First-principles data

formula; space group; functional; remark; result
HfZrH4; R-3m; DFT-PBEsol; -; volume of the unit cell (hexagonal axes, 18 atoms) 157.6 Å³
Np2O9Rb3Sr; P3m1; r²SCAN+U; -; volume of the unit cell (Z = 1) 253.8 Å³
β-cristobalite-type GeO2; I-42d; PBEsol+D3(BJ); -; "volume of the unit cell 186.0 Å³; number of atoms in the cell 12"
Cd4Zn4S5Se3; P3m1; DFT-PBEsol; -; "volume of the unit cell 368.8 Å³; number of formula units Z 1"
Cl6CsTaTl; P3m1; MS2; -; "volume of the unit cell (9 atoms) 265.8 Å³; volume per atom 29.53 Å³"
AlCr2F15Y2; R-3; DFT (r2SCAN); -; "volume of the unit cell (hexagonal axes, Z = 6) 1640 Å³; volume per atom 13.67 Å³"
Ca2VO4; I41/amd; r²SCAN+U; -; "volume of the unit cell 369.3 Å³; number of atoms in the cell 28"
zinc-blende InP; F-43m; DFT (LDA); -; volume of the unit cell (8 atoms) 197.4 Å³
Al2FeIr2MnTa2; P-4m2; DFT-PBEsol; -; volume of the unit cell (Z = 1) 111.3 Å³
TiCl2; Cm; HSE06+D3; -; volume of the unit cell (6 atoms) 114.3 Å³
NaMnAs; P4/nmm; DFT-PBEsol; -; "volume of the unit cell 114.1 Å³; number of atoms in the cell 6"
AsB2N; R3m; GFN1-xTB (tight binding); -; "volume of the unit cell (hexagonal axes) 116.7 Å³; number of atoms in the cell 12"
Ca2HgNAs; P4/mmm; rVV10; -; "volume of the unit cell 105.8 Å³; number of atoms in the cell 5; volume per atom 21.16 Å³"
CuZn3; I4/mmm; HSE03+SOC; -; "volume of the unit cell 110.5 Å³; number of atoms in the cell 8; volume per atom 13.81 Å³"
AlBSb2; R3m; DFT (LDA); -; "volume of the unit cell (hexagonal axes) 273.1 Å³; number of atoms in the cell 12"
Y2Si3P4O3; P-421m; DFT-PBE; -; volume of the unit cell (24 atoms) 442.6 Å³
Al2GaTi; I4/mmm; DFT (r2SCAN); -; volume of the unit cell (8 atoms) 124.9 Å³
AlCo2Sc; Pm-3m; DFT (r2SCAN); doubtful: the cells may be in different spin or electronic states, so their differences needn't come from the stated change; volume of the unit cell (Z = 4) 208.6 Å³
Ti2ZrS6; P-3m1; r²SCAN+D3(BJ); -; volume of the unit cell (Z = 1) 182.4 Å³
CoFePd; Imm2; EAM (force field); -; "volume of the unit cell (6 atoms) 75.98 Å³; volume per atom 12.66 Å³"
Cu2InPt; P4/mmm; MACE-MPA-0 (machine-learned potential); -; "volume of the unit cell 60.42 Å³; number of formula units Z 1"
BaTiO3; Amm2; r²SCAN+rVV10; -; "volume of the unit cell 128.3 Å³; number of atoms in the cell 10; volume per atom 12.83 Å³"
Fe3Al2B2; Cmmm; DFT (r2SCAN); -; "volume of the unit cell (Z = 2) 140.0 Å³; volume per atom 10.00 Å³"
Al5AsSb4; R3m; PET-MAD-S 1.6 (machine-learned potential); -; "volume of the unit cell (hexagonal axes) 845.8 Å³; number of formula units Z 3; volume per atom 28.19 Å³"